Computed values

Task: estimate the DFT-r2SCAN result for Pt<sub>3</sub>Lu<sub>2</sub>Ge (No. 194).
Answer: total magnetic moment 0.00 μB/formula unit

Task: estimate the DFT-r2SCAN result for AlGeF<sub>5</sub> (No. 19).
Answer: total magnetic moment 0.00 μB/formula unit

Task: estimate the r2SCAN+U result for Fe<sub>17</sub>O<sub>18</sub> (No. 2).
Answer: total magnetic moment 0.00 μB/formula unit

Q: What does BEEF-vdW give for pseudo-hollandite Cr<sub>5</sub>TlSe<sub>8</sub>?
A: The total magnetic moment is 15.00 μB/formula unit.

Q: What does DFT-r2SCAN give for NiCoSi (No. 62) (remark: the magnetic order is undecided)?
A: The total magnetic moment is 1.3 μB/formula unit.

Q: What does DFT-PBEsol give for WTiC<sub>2</sub> (No. 194)?
A: The total magnetic moment is 0.00 μB/formula unit.

Task: estimate the r2SCAN+rVV10 result for RbAgSbCl6 (P312).
Answer: total magnetic moment 0.00 μB/formula unit

Q: What does DFT-r2SCAN give for Al<sub>2</sub>GaTa (No. 139)?
A: The total magnetic moment is 0.00 μB/formula unit.

Task: estimate the r2SCANh result for Mg<sub>5</sub>Te<sub>4</sub>S (No. 71).
Answer: total magnetic moment 0.00 μB/formula unit

Task: estimate the r2SCAN+rVV10 result for Hg2CdZnS4 (I-4).
Answer: total magnetic moment 0.00 μB/formula unit

Task: estimate the DFT-r2SCAN result for Nb2Mn3Si (P63/mmc) (remark: the magnetic order is undecided).
Answer: total magnetic moment 0.00 μB/formula unit

Q: What does DFT-PBEsol give for TiCoPd2 (P4mm) (remark: the magnetic order is undecided)?
A: The total magnetic moment is 0.79 μB/formula unit.